First-principles data

- Cs2NaGdCl6 (Fm-3m): r²SCAN+rVV10 shifted to the HSE06 gap onset of direct absorption at 10 per μm 7.53 eV, direct absorption at 589 nm 0.00 per μm, efficiency of an ideal solar cell 0.5 μm thick by direct absorption 0.0 %